compound	space group	case	experiment	theory	remark	result
CuTiB	Cmcm	-0.75% isotropic strain within the (001) plane	-	PBEsol	-	lowest optical phonon at the zone centre (negative if imaginary) 189.7 cm⁻¹
TiTa2Ge	Cmcm	-	-	HSE06	-	energy of formation -0.2 eV/atom
arsenic triiodide	R-3	-	formation enthalpy = -58.2 kJ/mol, or -0.151 eV/atom (D0_5, trigonal, 298 K)	vdW-DF3-opt2	it relaxed far from the starting structure	energy of formation -0.2 eV/atom
Rb3SbSe4	Pnma	-	-	r2SCAN+rVV10	-	energy above hull 0.0 meV/atom; cohesive energy 3.04 eV/atom; density 4.04 g/cm³; formation energy with spin-orbit coupling -1.031 eV/atom
Ru2SrSi2	I4/mmm	-	-	r2SCAN	-	nearest neighbours (Ru–Si) 2.36 Å; nearest neighbours (Sr–Ru) 3.31 Å
4H-SiC covered by Al0.6Ta0.4O1.9	-	-	-	r2SCAN with hybrid band edges	a learned potential made the glass	hole barrier 2.58 eV
FeRh4Ir	Pmmm	-	-	r2SCAN	-	energy of formation 0.0 eV/atom
Zn2Rh4HfSi	P4/mmm	-	-	PET-MAD-S 1.6 (machine-learned potential)	-	volume 14 Å³/atom
SnTi4Sb	I4mm	-	-	r2SCAN	-	states at the Fermi level per eV per atom of its element (Ti 3d) 0.72; states at the Fermi level per eV per atom of its element (Sn 5s) 0.003; states at the Fermi level per eV per atom of its element (Sn 5p) 0.086; states at the Fermi level per eV per atom of its element (Sb 5s) 0.003; states at the Fermi level per eV per atom of its element (Sb 5p) 0.066
Pt5Cu4	I4/mmm	-	-	EAM (force field)	-	shear modulus (Hill average) 52.59 GPa; Young's modulus (Hill average) 145.4 GPa; elastic constant C11 299.3 GPa; elastic constant C12 130.5 GPa; elastic constant C13 185.2 GPa; elastic constant C33 256.6 GPa
Ni2Rh5	I4/mmm	at 6 gigapascals	-	PBEsol	-	change in volume -2.139 %
AlIrRhHf	I-4m2	-	-	r2SCAN	metallic, and in good metals electrons carry most of the heat	bulk over shear modulus 2.21; longitudinal sound speed 5.13 km/s; transverse sound speed 2.73 km/s; mean sound speed 3.05 km/s; Debye temperature 364 K; minimum lattice thermal conductivity 0.95 W/(m K)